DFT results

Within mBEEF, Hf5RhRu4 in P4/mmm (+2% biaxial strain in the (001) plane) (remark: doubtful) is found to have an electronic DOS in a window of about ±0.2 eV centered on the Fermi energy of 0.354 states/eV per atom.
inverse spinel Mg2TiO4 in Imma (+1.5% biaxial strain in the (010) plane) was studied in rigid-ion Morse (force field), where its E_strained − E_unstrained equals 4.386 meV/atom and its average in-plane normal stress (+ tensile, − compressive) equals 4.173 GPa.
BaLa2Co in R3m was studied in HSE12s, where its softest optical mode frequency at q = 0 (negative if unstable) equals 25.72 1/cm.
Ti2Cu7 in Fmmm, orthorhombic (in the unit cell of Ti2Co7) was studied in DFT-r2SCAN, where its ΘD (elastic) equals 380.2 K.
Within DFT-r2SCAN, a neutral O vacancy in indium gallium zinc oxide in R3m, rhombohedral (3a position, fractional coordinates 0, 0, 0.36, oxygen-rich environment) is found to have a formation energy of the unrelaxed defect of 4.88 eV and a change in total magnetic moment of 0.0 μ_B.
Within DFT-r2SCAN, Ba2MgF6 in P21/c, monoclinic is found to have a b-axis hole mass mh,b of 6.5 mₑ and a mh at 7° to [001] of 36 mₑ.
Within optB86b-vdW, HfTaCSb in P-6m2, hexagonal is found to have an E_f of -0.60 eV per atom.
ZrCuSn2 in P4/nmm was studied in DFT-r2SCAN, where its E_f equals -0.33 eV per atom.
Y2CuAl in Fm-3m, cubic was studied in DFT-r2SCAN, where its imaginary dielectric function ε2 (interband only) at 3 eV equals 12 and its imaginary dielectric function ε2 (interband only) at 5 eV equals 5.5.
A neutral O vacancy in sarcopside-type Ni3(PO4)2 in P21/c (site 4e at 0.45 0.7 0.83, O-rich) was studied in r²SCAN+U, where its change in total magnetic moment equals 0.0 μ_B.
Within DFT-r2SCAN, Ti6ZnTe2 in P-62m is found to have an E_f of -0.43 eV per atom.
Within DFT-r2SCAN, Cs3CdH5 in I4/mcm, tetragonal is found to have an electronic part of the relative permittivity (εel) of 3.08, a vibrational part of the static dielectric constant of 5.32, a refractive index of 1.76, a birefringence of 0.026, a normal-incidence reflectance below the band gap of 0.075 and an optical polarizability of 21.8 Å³ per formula unit.
Sc2CrAl3 in P63/mmc was studied in DFT-r2SCAN, where its saturation magnetization equals 0.35 T and its electron spin polarisation at εF equals -14 %.
Within r²SCAN+U, K2CrPu3O12 in Cm, monoclinic is found to have a chromium site moment of 2.24 μ_B.
a (0001)-oriented alpha-gallium germanium telluride surface was studied in r²SCAN+D4, where its E_vac − E_VBM equals 5.17 eV.
Within DFT-PBEsol, Pd3Mg in I4/mmm, tetragonal (remark: without LO-TO splitting) is found to have an ω_max(Γ) of 268 1/cm.
Within r²SCAN+U, LiCaMoF6 in P42nm, tetragonal is found to have a principal component of the electric field gradient at the lithium site of -0.036 ×10²¹ V/m², an EFG asymmetry parameter η at the Li site of 0.48, a Li quadrupolar coupling magnitude of 0.035 MHz, a highest Li NQR frequency of 0.018 MHz, a principal component of the electric field gradient at the calcium site of 2.48 ×10²¹ V/m² and an EFG asymmetry parameter η at the Ca site of 0.18.
Pd7Pb in Fm-3m, cubic (at 2 GPa) was studied in BEEF-vdW, where its electronic DOS in a window of about ±0.2 eV centered on the Fermi energy equals 1.334 states/eV per atom.
Within r²SCAN+U, a random mixed crystal of LuNixMn1−xO3 (x = 0.5) in Pnma, orthorhombic is found to have a mean abs. μ_spin in Mn spheres of 2.72 μ_B and a mean abs. μ_spin in Ni spheres of 1.61 μ_B.
Within DFT-r2SCAN, Al_Ga or Al_In at the In0.25Ga0.75As/GaAs(001) interface (0.78×10¹⁴ atoms/cm²) is found to have a segregation energy E_seg from the GaAs interior of -0.03 eV, a segregation energy E_seg from the In0.25Ga0.75As interior of 0.00 eV and a band offset shift (In0.25Ga0.75As − GaAs) of 0.00 eV.
Ca2LaN in P4/nmm, tetragonal was studied in r²SCAN+rVV10, where its reflectance trough wavelength equals 440 nm and its R at the reflectance dip equals 16 %.
Within DFT-r2SCAN, HfNiGe2 in P4/nmm, tetragonal is found to have a worst-axis ρ0λ of 22.7 ×10⁻¹⁶ Ω m².
Within DFT-r2SCAN, Co2FeSi in P4/mmm, tetragonal is found to have an average net Bader charge per Co atom of -0.29 e, an average net Bader charge per Fe atom of 0.43 e and an average net Bader charge per Si atom of 0.15 e.
Within DFT-HSE06, C9H20N2O4 in P21, monoclinic is found to have a computed band gap Eg of 6.75 eV.
Within DFT-r2SCAN, MnFe3S4 in P-43m, cubic is found to have an E_f of -0.59 eV per atom.
KZn(BH4)Cl2 in P21/m was studied in DFT-r2SCAN, where its potassium 3p occupation number per atom equals 6.0, its barycentre of the filled part of the K 3p band referenced to the valence band edge Ev equals -11.34 eV, its zinc 3d occupation number per atom equals 10, its barycentre of the filled part of the Zn 3d band referenced to the valence band edge Ev equals -4.83 eV, its boron 2p occupation number per atom equals 2.9 and its barycentre of the filled part of the B 2p band referenced to the valence band edge Ev equals -1.41 eV.
Within DFT-r2SCAN, AgZn2GaS4 in I-42m, tetragonal is found to have a NLO coefficient d_powder of 10.6 pm/V, a largest second-harmonic generation d coefficient for all-parallel polarisations of 14.4 pm/V and a Miller's rule coefficient Δ of 0.093 pm/V.
Li6YLuP4 in C2/m, monoclinic (in the unit cell of Li6YLuAs4) was studied in HISS, where its computed band gap Eg equals 1.26 eV.
A complex of a substitutional C impurity at the N site and a substitutional Y impurity at the Al site in w-aluminum nitride was studied in DFT-r2SCAN, where its metastable (3+/2+) CTL above the VBM equals 0.08 eV, its metastable (2+/1+) CTL above the VBM equals -0.22 eV and its metastable (1+/0) CTL above the VBM equals 0.10 eV.
RbAu(SO4)2 in P-1, triclinic (T = 300 K) was studied in DFT-r2SCAN, where its median phonon scattering time for heat-carrying modes in the direction of poorest heat conduction equals 4.7 ps.
Within r²SCAN+U, Li2MnOF3 in P41, tetragonal is found to have an energy above the ground-state hull of 49 meV/atom and a theoretical density of 3.28 g/cm³.
BeCN2 in I-42d, tetragonal was studied in DFT-r2SCAN, where its linear thermal expansion coefficient αa at 300 K equals 10.4 ×10⁻⁶ K⁻¹, its linear thermal expansion coefficient αb at 300 K equals 10.4 ×10⁻⁶ K⁻¹ and its linear thermal expansion coefficient along the c axis at 300 K equals -3.2 ×10⁻⁶ K⁻¹.